{"compound": "Pu", "space_group": "#70", "method": "PBEsol+SOC", "remark": "doubtful: it relaxed to a cell whose proportions differ from the given one's by over 8%", "unit cell volume (8 atoms) [Å³]": 135.6}
{"compound": "Li2ThN2", "space_group": "P-3m1", "method": "HSE06", "unit cell volume [Å³]": 64.20, "number of formula units Z": 1, "volume per atom [Å³]": 12.84}